Calculations on SrAu$_{2}$In$_{2}$ in P4/nmm with r2SCAN meta-GGA yield a 5d-projected electron count per Au site in the occupied bands of 9.7, a normalized first moment of the occupied Au 5d projected density of states about E$_{F}$ of -4.82 eV, a 5s-projected electron count per In site in the occupied bands of 1.4, a normalized first moment of the occupied In 5s projected density of states about E$_{F}$ of -5.59 eV, a 5p-projected electron count per In site in the occupied bands of 2.5 and a normalized first moment of the occupied In 5p projected density of states about E$_{F}$ of -2.78 eV.
Calculations on PbMnO$_{3}$ (lead manganite) in P2/c with r2SCAN+U+rVV10 yield a 6s-projected electron count per Pb site in the occupied bands of 1.7, a normalized first moment of the occupied Pb 6s projected density of states about E$_{F}$ of -5.94 eV, a 6p-projected electron count per Pb site in the occupied bands of 1.1, a normalized first moment of the occupied Pb 6p projected density of states about E$_{F}$ of -2.60 eV, a 3d-projected electron count per Mn site in the occupied bands of 4.8 and a normalized first moment of the occupied Mn 3d projected density of states about E$_{F}$ of -6.03 eV.
With r2SCAN meta-GGA, we obtain for CrMnAlB$_{2}$ in Amm2 a 3d-projected electron count per Cr site in the occupied bands of 5.3, a normalized first moment of the occupied Cr 3d projected density of states about E$_{F}$ of -2.54 eV, a 3d-projected electron count per Mn site in the occupied bands of 5.9, a normalized first moment of the occupied Mn 3d projected density of states about E$_{F}$ of -2.65 eV, a 3p-projected electron count per Al site in the occupied bands of 2.1 and a normalized first moment of the occupied Al 3p projected density of states about E$_{F}$ of -4.54 eV.
Calculations on YRhAl$_{5}$ in P4/mmm with r2SCAN meta-GGA yield a 4d-projected electron count per Y site in the occupied bands of 2.7, a normalized first moment of the occupied Y 4d projected density of states about E$_{F}$ of -2.59 eV, a 4d-projected electron count per Rh site in the occupied bands of 8.5, a normalized first moment of the occupied Rh 4d projected density of states about E$_{F}$ of -3.53 eV, a 3p-projected electron count per Al site in the occupied bands of 2.0 and a normalized first moment of the occupied Al 3p projected density of states about E$_{F}$ of -3.43 eV.
With r2SCAN meta-GGA, we obtain for BaAu$_{2}$As$_{2}$ in C2/m a 5p-projected electron count per Ba site in the occupied bands of 6.0, a normalized first moment of the occupied Ba 5p projected density of states about E$_{F}$ of -13.68 eV, a 5d-projected electron count per Au site in the occupied bands of 9.6, a normalized first moment of the occupied Au 5d projected density of states about E$_{F}$ of -4.58 eV, a 4s-projected electron count per As site in the occupied bands of 1.8 and a normalized first moment of the occupied As 4s projected density of states about E$_{F}$ of -10.85 eV.
Calculations on HfRh$_{2}$Cu in Fm$\bar{3}$m with r2SCAN meta-GGA yield a 5d-projected electron count per Hf site in the occupied bands of 2.8, a normalized first moment of the occupied Hf 5d projected density of states about E$_{F}$ of -3.02 eV, a 4d-projected electron count per Rh site in the occupied bands of 8.4, a normalized first moment of the occupied Rh 4d projected density of states about E$_{F}$ of -2.44 eV, a 3d-projected electron count per Cu site in the occupied bands of 9.7 and a normalized first moment of the occupied Cu 3d projected density of states about E$_{F}$ of -2.14 eV.
With r2SCAN+rVV10, we obtain for SbTe in Imm2 a 5p-projected electron count per Te site in the occupied bands of 4.2 and a normalized first moment of the occupied Te 5p projected density of states about E$_{F}$ of -2.67 eV.
Calculations on K$_{3}$Se$_{2}$S in P$\bar{6}$2m with r2SCAN+rVV10 yield a 3p-projected electron count per K site in the occupied bands of 6.0, an occupied K 3p band centre relative to the VBM of -13.57 eV, a 4p-projected electron count per Se site in the occupied bands of 4.8, an occupied Se 4p band centre relative to the VBM of -1.80 eV, a 3p-projected electron count per S site in the occupied bands of 4.8 and an occupied S 3p band centre relative to the VBM of -2.19 eV.
With r2SCAN+rVV10, we obtain for C$_{12}$H$_{6}$N$_{2}$O$_{4}$Pb in Pmn2$_{1}$ a 2p-projected electron count per O site in the occupied bands of 4.7, an occupied O 2p band centre relative to the VBM of -3.04 eV, a 2p-projected electron count per N site in the occupied bands of 3.5, an occupied N 2p band centre relative to the VBM of -4.08 eV, a 1s-projected electron count per H site in the occupied bands of 0.7 and an occupied H 1s band centre relative to the VBM of -6.14 eV.
Calculations on ScCo$_{2}$NiB in P4/mmm with r2SCAN meta-GGA yield a 3d-projected electron count per Sc site in the occupied bands of 1.9, a normalized first moment of the occupied Sc 3d projected density of states about E$_{F}$ of -2.41 eV, a 3d-projected electron count per Co site in the occupied bands of 7.8, a normalized first moment of the occupied Co 3d projected density of states about E$_{F}$ of -2.29 eV, a 3d-projected electron count per Ni site in the occupied bands of 8.8 and a normalized first moment of the occupied Ni 3d projected density of states about E$_{F}$ of -2.28 eV.
With r2SCAN+U, we obtain for Na$_{2}$LaPuO$_{6}$ in P2$_{1}$/c a 5f-projected electron count per Pu site in the occupied bands of 4.7, an occupied Pu 5f band centre relative to the VBM of -1.66 eV, a 2p-projected electron count per O site in the occupied bands of 4.6 and an occupied O 2p band centre relative to the VBM of -1.68 eV.
Calculations on Rb$_{3}$Ag$_{2}$PbCl$_{9}$ in P$\bar{3}$m1 with r2SCAN+rVV10 yield a 4p-projected electron count per Rb site in the occupied bands of 6.0, a normalized first moment of the occupied Rb 4p projected density of states about E$_{F}$ of -10.07 eV, a 4d-projected electron count per Ag site in the occupied bands of 9.6, a normalized first moment of the occupied Ag 4d projected density of states about E$_{F}$ of -3.23 eV, a 6s-projected electron count per Pb site in the occupied bands of 1.7 and a normalized first moment of the occupied Pb 6s projected density of states about E$_{F}$ of -7.10 eV.